{"formula": "hexagonal In3Ni2Zr", "sg": "P6/mmm", "xc": "r2SCAN", "unit cell volume (Z = 1) [Å³]": 110.5}
{"formula": "trigonal N4Y5", "sg": "P-3m1", "xc": "r2SCAN", "unit cell volume (9 atoms) [Å³]": 151.1}
{"formula": "Co4BC", "sg": "Fdd2", "xc": "HSE06", "unit cell volume [Å³]": 423.8, "number of formula units Z": 8}
{"formula": "monoclinic CoNi4Pt2RuSi8", "sg": "Cm", "xc": "PET-OMat-S (machine-learned potential)", "unit cell volume [Å³]": 422.9, "number of formula units Z": 2}
{"formula": "cubic Ba2O6RuSc", "sg": "Fm-3m", "xc": "r2SCAN+rVV10", "unit cell volume [Å³]": 534.0, "number of formula units Z": 4}
{"formula": "trigonal As2AuPt", "sg": "P-3m1", "xc": "rMS-RPBEl", "unit cell volume [Å³]": 76.15, "number of atoms in the cell": 4, "volume per atom [Å³]": 19.04}
{"formula": "orthorhombic Ce2N4U", "sg": "Pbam", "xc": "r2SCAN", "unit cell volume (14 atoms) [Å³]": 216.0, "volume per atom [Å³]": 15.43}
{"formula": "GaAl2As3", "sg": "P3m1", "xc": "LDA", "unit cell volume [Å³]": 271.4, "number of formula units Z": 2, "volume per atom [Å³]": 22.62}
{"formula": "cubic Na2O (sodium oxide)", "sg": "Pn-3m", "xc": "PBE", "unit cell volume (6 atoms) [Å³]": 129.2}
{"formula": "rhombohedral Ge3SnTe4", "sg": "R3m", "xc": "HSE06", "unit cell volume (hexagonal axes) [Å³]": 701.2, "number of formula units Z": 3, "volume per atom [Å³]": 29.22}
{"formula": "Hf2Ni3Pd3", "sg": "P63/mmc", "xc": "r2SCAN", "unit cell volume (16 atoms) [Å³]": 229.1, "volume per atom [Å³]": 14.32}
{"formula": "NbMo2W", "sg": "P4/mmm", "xc": "PET-MAD-S 1.6 (machine-learned potential)", "unit cell volume (Z = 1) [Å³]": 65.05, "volume per atom [Å³]": 16.26}
{"formula": "orthorhombic AsN3Nb3Ta", "sg": "Pmm2", "xc": "OFR2", "unit cell volume (Z = 1) [Å³]": 99.31}
{"formula": "A15 AuZr3", "sg": "Pm-3n", "xc": "r2SCAN", "unit cell volume (8 atoms) [Å³]": 167.1}
{"formula": "Li2MoFe3O8", "sg": "Cmc21", "xc": "PBE+U", "unit cell volume (Z = 4) [Å³]": 599.2}
{"formula": "ScBrCl2", "sg": "P1", "xc": "HSE06+D3", "unit cell volume [Å³]": 230.3, "number of formula units Z": 2}